Crystal, Space group, Method, Remark, Result
K2BiTeO6, Fm-3m, DFT-r2SCAN, -, unit cell volume (Z = 4) 560.4 Å³
CrSi2-type WAl2, No. 180, DFT-r2SCAN, -, cell volume 136.7 Å³; number of formula units Z 3
hafnium zirconium nitride HfZr2N3, No. 71, SevenNet-0 (machine-learned potential), -, cell volume V 145.2 Å³; number of formula units Z 2
PtGeO2, No. 166, DFT-PBEsol, -, cell volume V (hexagonal axes) 146.2 Å³; number of formula units Z 3
potassium aluminum oxide K5AlO4, No. 29, DFT-r2SCAN, -, unit cell volume 732.4 Å³; number of formula units Z 4
Cs4SnTeS3, No. 160, DFT-PBEsol, -, "unit cell volume (hexagonal axes, Z = 3) 1082 Å³; volume per atom 40.06 Å³"
sodium thallium zinc sulfide NaTlZnS2, No. 12, BEEF-vdW, -, unit cell volume (Z = 4) 508.7 Å³
cesium silver gold iodide Cs6Ag3AuI2, No. 5, SevenNet-l3i5 (machine-learned potential), -, volume of the unit cell 1381 Å³; number of formula units Z 2; volume per atom 57.53 Å³
intermetallic ZrMnCoPb, No. 216, PET-OMat-S (machine-learned potential), not the ground state, cell volume 257.7 Å³; number of formula units Z 4
cobalt palladium silicide CoPdSi2, No. 26, optB86b-vdW, -, conventional cell volume 105.3 Å³; number of atoms in the cell 8
ordered WS1.5Te0.5, No. 160, rev-vdW-DF2, -, unit-cell volume (hexagonal axes) 354.2 Å³; number of atoms in the cell 18
AgGeSeF, No. 129, DFT-PBEsol, -, cell volume (8 atoms) 135.7 Å³
MnVO3(SO4), P21, r2SCAN+U+rVV10, -, unit cell volume 275.8 Å³; number of formula units Z 2
CsMnH3, P63/mmc, DFT-r2SCAN, -, conventional cell volume 181.6 Å³; number of formula units Z 2; volume per atom 18.16 Å³
Ca3(BO3)P, No. 194, DFT-r2SCAN, -, unit-cell volume 261.8 Å³; number of formula units Z 2
intermetallic TiNb8, No. 12, PET-MAD-S 1.6 (machine-learned potential), -, cell volume (18 atoms) 325.8 Å³; volume per atom 18.10 Å³
In2AlAsSb2, No. 44, PBE+D4, -, unit cell volume 368.5 Å³; number of formula units Z 2
CsPSSe2, No. 71, r2SCAN+SOC, -, unit cell volume (Z = 4) 681.1 Å³
alpha′-Ag3In, -, MACE-MPA-0 (machine-learned potential), -, cell volume V 75.97 Å³; number of formula units Z 1
platinum copper silicide Pt2CuSi, No. 123, DFT-r2SCAN, -, cell volume (4 atoms) 54.88 Å³
gallium aluminum phosphide Ga2AlP3, No. 156, GFN1-xTB (tight binding), -, unit-cell volume (6 atoms) 132.7 Å³
C10H7Cl2NO3S, P-1, HSE06+D3, -, unit cell volume (Z = 2) 596.3 Å³
Fr3RbK2Bi2, P3m1, DFT-r2SCAN, -, unit-cell volume 434.4 Å³; number of formula units Z 1
ruthenium germanide RuGe2, No. 64, BLYP, -, unit cell volume 425.3 Å³; number of formula units Z 8; volume per atom 17.72 Å³